Formula; Space group; System; Method; Total energy in the local density approximation minus that of the lower structure in the attempt's report [meV atom⁻¹]
B₂O₃; Fdd2, orthorhombic; compare: structure; LDA against the same structure; 55